Simulation summary

Ag<sub>2</sub>HgGeS<sub>3</sub>Te (space group No. 8)
functional: HSE06 hybrid DFT
volume of the conventional unit cell (Z = 2): 404.6 Å³

Cd4SSe3 (space group C2/m)
functional: PET-OMat-S (machine-learned potential)
unit cell volume (16 atoms): 368.7 Å³

PoTe<sub>3</sub>Cl<sub>4</sub> (space group No. 8)
functional: r²SCAN+D3(BJ)
unit-cell volume: 477.3 Å³
number of atoms in the cell: 16
volume per atom: 29.83 Å³

Co11CuO16 (space group P2/m)
functional: PBE+U
conventional cell volume: 271.9 Å³
number of formula units Z: 1

Co<sub>4</sub>CuSi<sub>7</sub> (space group No. 215)
functional: DFT (PBE)
unit cell volume: 155.6 Å³
number of atoms in the cell: 12
volume per atom: 12.97 Å³

Ti<sub>2</sub>GaSb<sub>3</sub> (space group No. 115)
functional: r2SCAN meta-GGA
unit cell volume: 121.7 Å³
number of formula units Z: 1

scandium sesquitelluride (Sc<sub>2</sub>Te<sub>3</sub>) (space group No. 167)
functional: HSE06 hybrid DFT
unit-cell volume (hexagonal axes, 30 atoms): 910.0 Å³

FePd2Be3 (space group P4/mmm)
functional: r2SCAN meta-GGA
unit cell volume (6 atoms): 63.90 Å³

orpiment (arsenious sulfide)
functional: r²SCAN+D4
cell volume V (Z = 4): 479.2 Å³
volume per atom: 23.96 Å³

Ba<sub>2</sub>ScNbO<sub>6</sub> (space group No. 123)
functional: DFT (PBEsol)
unit cell volume (Z = 1): 138.0 Å³
volume per atom: 13.80 Å³

ZrOsP (space group No. 62)
functional: r2SCAN meta-GGA
volume of the unit cell: 184.4 Å³
number of atoms in the cell: 12
volume per atom: 15.37 Å³

ZrTi<sub>5</sub>C<sub>3</sub> (space group No. 12)
functional: r2SCAN meta-GGA
conventional cell volume: 498.6 Å³
number of atoms in the cell: 36

Li<sub>4</sub>ZrTiN<sub>4</sub> (space group No. 8)
functional: HSE06 hybrid DFT
unit-cell volume: 187.2 Å³
number of formula units Z: 2

In<sub>5</sub>Al<sub>2</sub>P<sub>5</sub>As<sub>2</sub> (space group No. 44)
functional: DFT (PBEsol)
unit cell volume: 688.5 Å³
number of atoms in the cell: 28

wurtzite AlN (space group P63mc)
functional: RPBE
cell volume V: 43.61 Å³
number of atoms in the cell: 4

YSc3Zn4 (space group P4/mmm)
functional: r2SCAN meta-GGA
cell volume V (Z = 1): 156.2 Å³

RuCo<sub>3</sub>Si<sub>8</sub> (space group No. 12)
functional: DFT (PBE)
conventional cell volume: 321.7 Å³
number of formula units Z: 2

KSbSeS (space group No. 1)
functional: r²SCAN+rVV10
unit-cell volume: 238.5 Å³
number of formula units Z: 2
volume per atom: 29.81 Å³

CsKIn<sub>2</sub>O<sub>2</sub> (space group No. 8)
functional: HSE06 hybrid DFT
volume of the unit cell: 314.8 Å³
number of atoms in the cell: 12

YCu<sub>2</sub>Si (space group No. 156)
functional: r2SCAN meta-GGA
unit-cell volume: 1212 Å³
number of atoms in the cell: 72

Po<sub>3</sub>As<sub>2</sub> (space group No. 166)
functional: r²SCAN+D3(BJ)
cell volume (hexagonal axes, Z = 3): 445.3 Å³

CaIn2ZrO6 (space group R32)
functional: r2SCAN meta-GGA
unit-cell volume (hexagonal axes): 391.8 Å³
number of formula units Z: 3

CrIr<sub>2</sub>Ni (space group No. 119)
functional: r2SCAN meta-GGA
volume of the conventional unit cell: 104.2 Å³
number of atoms in the cell: 8

Na<sub>15</sub>TlPt<sub>8</sub>H<sub>16</sub>F<sub>64</sub> (space group No. 5)
functional: r2SCAN meta-GGA
volume of the unit cell (208 atoms): 2440 Å³
volume per atom: 11.73 Å³

Rb<sub>4</sub>In<sub>4</sub>As<sub>3</sub>P (space group No. 1)
functional: DFT (PBEsol)
cell volume: 381.9 Å³
number of atoms in the cell: 12
volume per atom: 31.82 Å³

carborundum (SiC) (space group No. 156)
functional: Tersoff (force field)
unit cell volume: 63.28 Å³
number of formula units Z: 3
volume per atom: 10.55 Å³

FeZn2Al4Ga2 (space group Amm2)
functional: DFT (PBEsol)
unit cell volume (Z = 2): 267.2 Å³
volume per atom: 14.84 Å³

Mn3FeCo2Ni6 (space group Pmm2)
functional: DFT (PBEsol)
volume of the unit cell: 128.6 Å³
number of atoms in the cell: 12

CoPt<sub>3</sub>Ni<sub>4</sub> (space group No. 123)
functional: MACE-MPA-0 (machine-learned potential)
unit-cell volume: 103.5 Å³
number of atoms in the cell: 8
volume per atom: 12.94 Å³

Ti<sub>4</sub>Ag<sub>4</sub>C<sub>3</sub> (space group No. 166)
functional: r2SCAN meta-GGA
unit-cell volume (hexagonal axes, 33 atoms): 453.8 Å³

Pb3Bi(PO4)3 (space group Cc)
functional: vdW-DF3-opt2
unit cell volume (76 atoms): 1129 Å³

ZrCoAl (space group No. 62)
functional: r2SCAN meta-GGA
volume of the conventional unit cell (12 atoms): 187.2 Å³